compound, symmetry, case, method, remark, result
SrZn2Al6, P4/mmm, -, DFT (r2SCAN), -, unit cell dimension a 4.103 Å; length of lattice vector c 9.854 Å
tetragonal PdMnSc2C, P4/mmm, -, DFT (r2SCAN), -, heat of formation -0.62 eV per atom
monoclinic dithallium tritelluride, C2/c, electron carriers, r2SCAN + spin-orbit coupling, "The undoped crystal's own electrons and holes change the coefficient by 10 μV/K or more up to 10¹⁸ per cm³ at 600 K and up to 10¹⁹ at 900 K, and the second set's often at heavier doping and lower temperature too. Those values hang on the gap, and on giving electrons and holes the same relaxation time. r2SCAN usually makes a gap too narrow. HSE06 gives these bands a gap of 0.68 eV", maximum power factor divided by relaxation time at room temperature with a Seebeck coefficient magnitude of at least 100 μV/K 6.9 ×10¹⁰ W/(m K² s)
AgSb5O13, Cmcm, at 600 K, DFT (r2SCAN), -, κph 1.9 W/m-K; lattice thermal conductivity without isotope scattering 1.9 W/m-K; lattice thermal conductivity including grain-boundary scattering (100 nm grains) 1.8 W/m-K; thermal diffusivity due to phonons 0.64 mm²/s; volumetric heat capacity at constant volume 2.94 MJ/(m³ K); anharmonic phonon line width in % of frequency (heat-capacity-weighted average) 4.0
tetragonal SnNi8, I4/mmm, -, DFT (r2SCAN), -, EFG Vzz (Sn) 0.70 ×10²¹ V/m²; η of the EFG at Sn 0.00
orthorhombic SnCdK2, Cmcm, -, DFT (r2SCAN), -, heat of formation -0.29 eV per atom
K4Na2Si6O15, C2/c, interstitial H, hybrid DFT (HSE06), -, ε(-/+) − Ev 4.49 eV; Ec − ε(-/+) 1.50 eV
rhombohedral GaC3NH12, R3m, (12-32)-oriented surface, r2SCAN+rVV10, -, specific surface energy 0.20 J/m²
monoclinic BiAl2Pd8, Cm, -, DFT (r2SCAN), -, ħω_p 4.11 eV; RMS Fermi velocity 5.05 ×10⁵ m/s; product of electrical resistivity ρ and carrier mean free path λ 15.5 ×10⁻¹⁶ Ω m²; smallest intraband plasma frequency 3.82 eV; ħω_p (max) 4.58 eV; best-axis ρλ 12.9 ×10⁻¹⁶ Ω m²
orthorhombic Zr2HfC3, Immm, -, DFT (r2SCAN), -, heat of formation -1.03 eV per atom
orthorhombic PtPd5La6, Immm, -, DFT (r2SCAN), -, CIE L* 77; colour parameter a* -7; b* coordinate in CIELAB colour space 4; C* value in CIELAB color space 8
MnPaBr6, R-3, -, hybrid DFT (HSE06), -, theoretical bandgap 3.16 eV
monoclinic trilithium niobate, C2/m, -, DFT (r2SCAN), -, heat of formation -2.56 eV per atom
triclinic BaP8, P-1, "silicon-on-phosphorus substitution, 2i Wyckoff site with reduced coordinates (0.1, 0.73, 0.96)", hybrid DFT (HSE06), further charges may be stable, ε(-/+) − Ev 0.46 eV; Ec − ε(-/+) 0.99 eV
Bi2Cu2O2SeS, P4mm, -, DFT (r2SCAN), -, maximum Pockels coefficient r_max 4.65 pm/V; largest EO figure of merit n³r 163 pm/V; largest electro-optic n³r normalised to the permittivity along the field 4.34 pm/V
CeMg2Rh3, P-3m1, -, DFT (r2SCAN), -, atomic volume 16.8 A^3/atom
rhombohedral AlHf2C, R-3m, -, DFT (r2SCAN), -, ε2 at 0.5 eV excluding the intraband (Drude) term 22; ε2 at 0.75 eV excluding the intraband (Drude) term 26; ε2 at 1 eV excluding the intraband (Drude) term 24; ε2 at 1.25 eV excluding the intraband (Drude) term 19; ε2 at 1.5 eV excluding the intraband (Drude) term 16; ε2 at 2 eV excluding the intraband (Drude) term 19
monoclinic TaAmF7, P21/m, -, hybrid DFT (HSE06), -, theoretical bandgap 1.23 eV
"TaAs(001) covered by Mo5Ge3(110), coincidence cell 2", -, -, r2SCAN+rVV10, -, minimum atom–atom distance between film and substrate 2.59 Å
orthorhombic In2AgLa, Cmcm, -, DFT (r2SCAN), -, atomic volume 25.2 A^3/atom
CuAl4Si, I41/amd, -, DFT (PBEsol), -, softest optical mode frequency at q = 0 (negative if unstable) 146.8 cm⁻¹; e-ph resistivity at room temperature (I ∥ ab) 12.30 μΩ cm; c-axis electron-phonon resistivity at room temperature 12.67 μΩ cm; λe-ph 0.392; electron mean free path at room temperature 10.65 nm
monoclinic ScY2K3S6, C2/m, T = 300 K, r2SCAN+rVV10, -, κph 4.0 W/m-K; lattice thermal conductivity without isotope scattering 4.1 W/m-K; lattice thermal conductivity including grain-boundary scattering (100 nm grains) 2.9 W/m-K; thermal diffusivity due to phonons 2.6 mm²/s; volumetric heat capacity at constant volume 1.57 MJ/(m³ K); anharmonic phonon line width in % of frequency (heat-capacity-weighted average) 1.3
Ba3Al2Ge4, C2/m, "(010) surface, 6.5 Å film", DFT (r2SCAN), -, WF 3.18 eV
orthorhombic Mo2Sr3N6, Imm2, -, DFT (r2SCAN), -, static εr 16.3
monoclinic PdNdKO3, C2/m, -, r2SCAN+U+rVV10, -, heat of formation -2.22 eV per atom
hexagonal CuLuO3, P63cm, -, r2SCAN+U, -, atomic volume 11.7 A^3/atom
cubic MnPb2TeO6, Fm-3m, -, r2SCAN+U, -, heat of formation -1.48 eV per atom
hexagonal In3ZnRh2Y3, P-62m, -, PET-OMAD-S (machine-learned potential), without LO-TO splitting, highest-frequency Γ mode without LO–TO splitting 178 cm⁻¹
orthorhombic CuInO, Cmme, -, DFT (PBEsol), -, electronic density of states near the Fermi level (within about 0.2 eV) 0.111 states/eV per atom
orthorhombic ordered Hg0.8Cd0.2Se0.4Te0.6, Imm2, -, Stillinger-Weber (force field), -, atomic volume 31.4 A^3/atom
hexagonal Ga2PdHf6, P-62m, "neutral missing gallium atom, 27-atom simulation cell", DFT (r2SCAN), -, electronic density of states near the Fermi level (within about 0.4 eV) 0.859 states/eV per atom
LuBi3O6, R-3, self-trapped hole, DFT (r2SCAN), -, energy gain upon self-trapping 0.44 eV; trap level above the valence band edge 1.21 eV; strain energy of the distorted lattice 0.77 eV